Task: estimate the PBEsol result for intermetallic CoCu11 (space group C2/m) (ε_biax = +4.5% in the (010) plane, all other strains zero).
Answer: DOS near E_F (about ±0.4 eV) 0.558 states/eV per atom, spin polarization around the Fermi energy -39.48 %, maximum spin magnetic moment on a single atom 1.423 μ_B, energy difference ΔE with respect to the unstrained lattice 48.69 meV atom⁻¹ and average in-plane normal stress (+ tensile, − compressive) 13.66 GPa

Task: estimate the r2SCAN+D3(BJ) result for a Bi dopant on a Sn site in NbV2Sn2S10 (niobium vanadium tin sulfide) (space group P-3m1) (1 of 6 replaced).
Answer: DOS near E_F (about ±0.4 eV) 0.448 states/eV per atom, spin polarization around the Fermi energy 61.23 % and maximum spin magnetic moment on a single atom 1.339 μ_B

Q: What does LDA give for a neutral interstitial B atom in 211 MAX phase AlTa2C (32-atom simulation cell)?
A: The DOS near E_F (about ±0.4 eV) is 0.361 states/eV per atom.

Task: estimate the LDA result for a Si dopant on a Ge site in CoNiGe4 (cobalt nickel germanide) (space group Fmmm) (1 of 16 replaced).
Answer: DOS near E_F (about ±0.4 eV) 0.390 states/eV per atom

Task: estimate the LDA result for intermetallic Ca2NiRh (space group Immm).
Answer: DOS near E_F (about ±0.4 eV) 0.467 states/eV per atom

Q: What does r2SCAN+D3(BJ) give for a neutral C vacancy (site 3 of 3) in Ti3Mo2Al2C3 (space group R3m) (40-atom cell)?
A: The DOS near E_F (about ±0.4 eV) is 0.481 states/eV per atom.

Q: What does BEEF-vdW give for ZrPt6Si4 (zirconium platinum silicide) (space group P-6m2) (remark: doubtful: the average over energy may be far from the value at the Fermi level itself, and can even change the other way)?
A: The DOS near E_F (about ±0.4 eV) is 0.369 states/eV per atom.

Task: estimate the mBEEF result for a Ti dopant on a vanadium site in V2MoB6 (vanadium molybdenum boride) (space group P6/mmm) (1 of 6 replaced).
Answer: DOS near E_F (about ±0.4 eV) 0.367 states/eV per atom

Task: estimate the HISS result for FeMo3B4 (iron molybdenum boride) (space group Pm).
Answer: DOS near E_F (about ±0.4 eV) 0.261 states/eV per atom, spin polarization around the Fermi energy -6.97 % and maximum spin magnetic moment on a single atom 3.129 μ_B

Task: estimate the LDA result for a Pd dopant on a Co site in L21 Co2MnSi (1 of 16 replaced).
Answer: DOS near E_F (about ±0.4 eV) 0.585 states/eV per atom, spin polarization around the Fermi energy 0.78 %, cell spin magnetic moment 40.69 μ_B and maximum spin magnetic moment on a single atom 2.986 μ_B

Q: What does r²SCAN give for Mg3Ge2 (magnesium germanide) (space group P4/mbm)?
A: The DOS near E_F (about ±0.4 eV) is 0.269 states/eV per atom.

Task: estimate the rVV10 result for a neutral Te vacancy (site 4 of 4) in ZrPtSe2Te2 (space group P3m1) (36-atom cell) (remark: doubtful).
Answer: DOS near E_F (about ±0.4 eV) 0.369 states/eV per atom

Q: What does rev-vdW-DF2 give for TiNbSe (titanium niobium selenide) (space group P4/nmm)?
A: The DOS near E_F (about ±0.4 eV) is 0.679 states/eV per atom.

Q: What does AM05 give for BAl6P6Sb (space group R3m)?
A: The DOS near E_F (about ±0.4 eV) is 0.098 states/eV per atom.

Task: estimate the PBEsol result for intermetallic ScAgZn2 (space group F-43m).
Answer: DOS near E_F (about ±0.4 eV) 0.412 states/eV per atom

Q: What does PBEsol give for Rh3GeBi2 (space group Cmc21)?
A: The DOS near E_F (about ±0.4 eV) is 0.530 states/eV per atom, the VRH shear modulus G is 42.19 GPa, the isotropic Young's modulus in the Voigt–Reuss–Hill (VRH) scheme is 115.1 GPa, the Poisson's ratio ν_H in the Hill approximation is 0.364, the polycrystalline longitudinal sound velocity is 4.074 km/s and the v_t (polycrystal) is 1.884 km/s.

Q: What does BEEF-vdW give for AuCdSb (gold cadmium antimonide) (space group P213)?
A: The DOS near E_F (about ±0.4 eV) is 0.442 states/eV per atom.

Q: What does HISS give for Mg2RhNiSb2 (magnesium rhodium nickel antimonide) (space group Ibam)?
A: The DOS near E_F (about ±0.4 eV) is 0.333 states/eV per atom.

Task: estimate the v2-sregTM result for Y2ScNiZn2 (space group P2/m).
Answer: DOS near E_F (about ±0.4 eV) 0.737 states/eV per atom

Q: What does MS-PBEl give for Co3PtSe4S4 (space group C2/m)?
A: The DOS near E_F (about ±0.4 eV) is 0.488 states/eV per atom.

Q: What does rev-vdW-DF2 give for Hf5SSe4Te5 (space group P3m1)?
A: The DOS near E_F (about ±0.4 eV) is 0.260 states/eV per atom.

Task: estimate the HISS+SOC result for intermetallic Ca4LaY3Zn4 (space group Cm).
Answer: DOS near E_F (about ±0.4 eV) 0.713 states/eV per atom and enthalpy of mixing ΔH_mix from the I4mm end members CaLaZn and CaYZn 6.322 meV atom⁻¹

Task: estimate the MGGAC result for a neutral Pt-on-Ni antisite (next to 4 Co, 4 Ni and 4 Pt) in intermetallic Co3Pt2Ni3 (space group P-4m2) (32-atom simulation cell).
Answer: DOS near E_F (about ±0.4 eV) 0.679 states/eV per atom, spin polarization around the Fermi energy -59.60 %, cell spin magnetic moment 35.78 μ_B and maximum spin magnetic moment on a single atom 2.141 μ_B

Task: estimate the HSE06 result for Ba2ScZrO6 (barium scandium zirconium oxide) (space group Fm-3m).
Answer: DOS near E_F (about ±0.4 eV) 0.530 states/eV per atom

Q: What does LDA give for ScCrO4 (scandium chromium oxide) (space group I41/amd) (ferromagnetic (001) planes stacked antiferromagnetically)?
A: The DOS near E_F (about ±0.4 eV) is 0.437 states/eV per atom and the maximum spin magnetic moment on a single atom is 0.734 μ_B.

Task: estimate the PBEsol+D3 result for a Zn dopant on a Cu site in Au2CuAlTe4 (gold copper aluminum telluride) (space group I-42m) (1 of 4 replaced).
Answer: DOS near E_F (about ±0.4 eV) 0.486 states/eV per atom

Q: What does r²SCAN give for Co7Al11Ge (cobalt aluminum germanide) (space group P1) (middle pair)?
A: The DOS near E_F (about ±0.4 eV) is 0.466 states/eV per atom and the pair binding energy (negative = bound) is 0.250 eV.

Task: estimate the vdW-DF-cx result for Nb6MoPd (space group Fmmm).
Answer: DOS near E_F (about ±0.4 eV) 0.885 states/eV per atom

Task: estimate the r²SCAN result for intermetallic TaPt5 (space group P2/m).
Answer: DOS near E_F (about ±0.4 eV) 0.681 states/eV per atom and highest Γ-point phonon frequency of the simulation cell 187.5 1/cm

Q: What does HSE06 give for Fe substituting for Sn in Ti5Sn3 (space group P63/mcm) (1 in 12)?
A: The DOS near E_F (about ±0.4 eV) is 0.524 states/eV per atom.

Q: What does PBEsol give for a Pd dopant on a Ni site in intermetallic CoPt9Ni2 (space group P4/mmm) (1 of 8 replaced)?
A: The DOS near E_F (about ±0.4 eV) is 1.384 states/eV per atom, the spin polarization around the Fermi energy is -29.90 %, the cell spin magnetic moment is 18.95 μ_B and the maximum spin magnetic moment on a single atom is 2.020 μ_B.

Task: estimate the HISS result for intermetallic Mg4Sc3Ag (space group P4/mmm).
Answer: DOS near E_F (about ±0.4 eV) 0.552 states/eV per atom